First-principles data

r²SCAN+rVV10 shifted to the HSE06 gap run on C14H22N8O12 [P-1] finished: refractive index at long wavelengths = 1.67, electronic permittivity = 2.79, refractive index at 589 nm = 1.70, birefringence at long wavelengths = 0.258, birefringence at 589 nm = 0.278, Abbe number = 35